{"compound": "face-centered cubic platinum", "method": "r²SCAN", "mean CLTE (1000 K) [ppm/K]": 10.5, "mean CLTE (1300 K) [ppm/K]": 10.7}
{"compound": "rhombohedral Fe3Co3Si2", "space_group": "R3m", "method": "r²SCAN", "mean CLTE (1000 K) [ppm/K]": 9.9, "mean CLTE (1300 K) [ppm/K]": 10.1}